Computed values

Ta2Sn (I4/mmm) was studied in optB88-vdW, where its unit cell volume (Z = 2) equals 115.6 Å³.